Calculations on monoclinic K3 Li1 Pu2 S6 (space group C2/m) with r²SCAN+rVV10 yield an electron density of states mass of 11 m_e, an effective density of conduction states at 300 K of 9e+20 per cm³, a distance to the next conduction band of its spin of 0.03 eV, a distance to the conduction bottom of the other spin of 1.30 eV, a hole mass of 1.9 m_e and a hole density of states mass of 2.0 m_e. With r²SCAN+rVV10, we obtain for triclinic C$_{24}$H$_{32}$N$_6$O$_2$S$_4$ (space group P$\bar{1}$) an electron density of states mass of 4.7 m_e, an effective density of conduction states at 300 K of 2.5e+20 per cm³, a distance to the next conduction band of 1.16 eV, a hole mass of 3.8 m_e, a hole density of states mass of 5.3 m_e and an effective density of valence states at 300 K of 3.1e+20 per cm³. With r²SCAN, we obtain for monoclinic H2 Mg1 O6 Se2 (space group P2$_1$/c) an electron density of states mass of 2.0 m_e, an effective density of conduction states at 300 K of 7.2e+19 per cm³, a distance to the next conduction band of 0.14 eV, a hole mass of 8.2 m_e, a hole density of states mass of 13 m_e and an effective density of valence states at 300 K of 1.1e+21 per cm³. Calculations on rhombohedral Cs2 O12 Pu3 Sc1 (space group R$\bar{3}$m) with r²SCAN yield an electron density of states mass of 3.9 m_e, an effective density of conduction states at 300 K of 1.9e+20 per cm³, a distance to the next conduction band of its spin of 0.00 eV, a distance to the conduction bottom of the other spin of 0.28 eV, a hole mass of 13 m_e and a hole density of states mass of 8.6 m_e. Calculations on rhombohedral B2 Cl8 K1 Na1 (space group R$\bar{3}$) with r²SCAN+rVV10 yield an electron density of states mass of 1.5 m_e, an effective density of conduction states at 300 K of 4.5e+19 per cm³, a distance to the next conduction band of 0.01 eV, a hole mass of 6.6 m_e, a hole density of states mass of 17 m_e and an effective density of valence states at 300 K of 1.8e+21 per cm³. Calculations on monoclinic Al2 Cl8 Hg1 (space group C2/c) with r²SCAN+rVV10 yield an electron density of states mass of 1.2 m_e, an effective density of conduction states at 300 K of 3.2e+19 per cm³, a distance to the next conduction band of 0.29 eV, a hole mass of 5.7 m_e, a hole density of states mass of 7.7 m_e and an effective density of valence states at 300 K of 5.4e+20 per cm³. With r²SCAN+rVV10, we obtain for monoclinic Ag1 Cl2 I1 (space group C2/m) an electron density of states mass of 1.2 m_e, an effective density of conduction states at 300 K of 3.5e+19 per cm³, a distance to the next conduction band of 3.23 eV, a hole mass of 1.1 m_e, a hole density of states mass of 1.8 m_e and an effective density of valence states at 300 K of 6.1e+19 per cm³. Calculations on trigonal Ga2 O8 Sr3 Zr1 (space group P$\bar{3}$m1) with r²SCAN yield an electron density of states mass of 0.47 m_e, an effective density of conduction states at 300 K of 8.1e+18 per cm³, a distance to the next conduction band of 0.68 eV, a hole mass of 6.5 m_e, a hole density of states mass of 9.4 m_e and an effective density of valence states at 300 K of 7.2e+20 per cm³.